| Compound | Symmetry | System | observed | Theory | Remark | Result |
|---|---|---|---|---|---|---|
| rutile SnO2 | - | Al at the Sn position | - | HSE06 | shallow levels aren't counted | highest charge state in which the defect is stable 1 e; most negative stable charge state -1 e |
| glassy Zn0.67W0.2Ge0.13O1.53 | - | - | - | r²SCAN+rVV10 | a learned potential made the glass; this method failed its lab check; its conductivities tend to be low | κ_AF(600 K) 0.689 W/(m·K) |
| AgGaS2 | I-42d | on the lattice of AgInS2 | unstrained AgGaS2 (chalcopyrite, I-42d): band gap 2.73 eV (300 K) | TPSSh | - | theoretical band-gap energy 1.6 eV |
| MgFeTiO4 | P41 | - | - | r²SCAN+U | - | energy above the hull (EAH) 14 meV/atom; crystallographic density D_x 4.21 g/cm^3 |
| BaAgAu2Zn2 | P-3m1 | - | - | r2SCAN | - | real part ε_1 of the complex permittivity for 633 nm light -5.4; imaginary permittivity ε″ at 633 nm 13 |
| Gd3ScC | Pm-3m | on the lattice of Gd3ScO | - | PBEsol | without LO-TO splitting | ω_max(Γ) 313 cm^-1 |
| Ga7N2P4As | R3m | - | - | PBEsol | without LO-TO splitting | ω_max(Γ) 590 cm^-1 |
| Ba4PdO6 | R-3c | temperature: 900, bands: hse06, doping: 19 | - | Boltzmann transport at a constant relaxation time (r²SCAN's bands fitted to HSE06's, with spin-orbit coupling) | - | thermoelectric power from the band structure alone for 10¹⁹ electrons/cm³ at 900 K -614 μV K⁻¹; m*_cond (10¹⁹ electrons/cm³, 900 K) 5.42 m_e; N_v*K* (n-type, 10¹⁹ cm⁻³, 900 K) 0.6; maximum n-type power factor at 900 K (τ = 10 fs) 22.1 μW/(cm K²); best-axis power factor S²σ at optimal electron doping at 900 K for a relaxation time of 10 fs 28.2 μW/(cm K²); n-type power factor anisotropy at 900 K (best-axis peak over worst-axis value at the same doping) 1.5 |
| Li3UO4 | I4/mmm | - | - | r²SCAN+U | - | electron effective mass in the ab plane 1.8 m_e |
| Ti4AlC3 | P63/mmc | (10-11) surface plane, Ti-terminated, with C (out of TiC), Al, Ti, Ti, Ti, C, C, TiC, Ti, Al, C and Ti beneath | - | r2SCAN | - | electron work function 3.5 eV |
| Ag6RuCl12 | R-3 | 99Ru nuclear gamma resonance (NGR) spectrum | - | r²SCAN+rVV10 | - | Ru isomer shift δ (vs. Ru metal) -0.39 mm/s; Ru quadrupole interaction eQV_zz 0.23 mm/s; Ru-site V_zz 2.93 ×10²¹ V/m²; ruthenium electric field gradient (EFG) asymmetry parameter 0.00 |
| MnFeCo2 | I-4m2 | - | - | MVS | - | average DOS within approximately ±0.4 eV of the Fermi level 0.885 states/eV per atom; near-E_F spin polarization -68.33 %; largest atomic spin magnetic moment 3.362 Bohr magnetons |